DFT results

With r²SCAN, we obtain for the Y-Al-Ga-Sn compound Y4AlGaSn4 (Pmmn, no. 59) (SL with (m, n) = (2, 2)) a mean distance from Al to its 8 nearest neighbours of 3.059 Å.